Formula & Space group & System & Functional & Result \\
\hline
F$_3$HNa$_4$ & Pm$\bar{3}$m & - & DFT-HSE06 & computed direct band gap 6.98 eV; computed energy gap including spin-orbit interaction 6.80 eV \\
Pd$_3$Pt$_3$Y$_2$ & Pmmm & - & DFT-r2SCAN & interband contribution to ε$_2$ at 3 eV 19; interband contribution to ε$_2$ at 5 eV 10 \\
Ag$_2$Au$_6$Ga & Immm & - & DFT-r2SCAN & Ag 4d contribution to N(E$_F$) in states per eV per Ag atom 0.037; Au 5d contribution to N(E$_F$) in states per eV per Au atom 0.069; Ga 4s contribution to N(E$_F$) in states per eV per Ga atom 0.082; Ga 4p contribution to N(E$_F$) in states per eV per Ga atom 0.39 \\
Ca$_3$O$_7$Ti$_2$ & Cmcm & - & DFT-r2SCAN & average electron effective mass 0.79 m_0 \\
Mo$_2$Si$_6$V & C222 & - & DFT-r2SCAN & abs(C$_Q$) for Mo 1.84 MHz; highest ν$_{NQR}$(Mo) 0.548 MHz \\
Ge2TeSe & R3m & - & HSE06+D3 & net magnetic moment μ 0.0 μ_B/atom \\
In$_2$PdPt$_2$Ti$_3$Zn & Amm2 & neutral vacant Pt site, 27 atoms per supercell & DFT-r2SCAN & mean outward relaxation of the nearest neighbours around the defect -0.049 Å; largest host-atom relaxation distance 0.168 Å \\
Ca3AsBr3 & Pm-3m & - & DFT-HSE06 & electronic dielectric constant 4.38; refractive index 2.09; double refraction 0.000; sub-bandgap reflectance 0.125; electronic polarisability 25.8 Å³ per formula unit \\
InLaOSe$_2$ & P4/nmm & - & r2SCAN shifted to the HSE06 gap & refractive index n (λ → ∞) 2.70; electronic dielectric constant 7.27; n(589 nm) 3.01; birefringence in the long-wavelength limit 0.114; Δn at 589 nm 0.138; direct absorption edge (α = 1 μm⁻¹) 2.01 eV \\
Cs4RuO4 & C2/m & - & MACE-MPA-0 (machine-learned potential) & bulk modulus B 24 GPa \\
Ag$_5$AsCl$_2$Se$_4$ & Amm2 & - & r2SCAN+rVV10 & average volume per atom 23 Å3/atom \\
SrIn2P2 & R-3m & - & r2SCAN+SOC & average electron effective mass 0.10 m_0 \\